DFT (r2SCAN) gives α-molybdenum monoboride a density ρ of 8.61 g/cc, an energy of cohesion of 6.44 eV per atom and a DOS(EF) of 0.31 per eV per atom. Experiment gives it a density of 8.8 g/cm³ (α). DFT (r2SCAN) predicts that Mg3RuO5 (Imma) has an E_form of -2.34 eV per atom.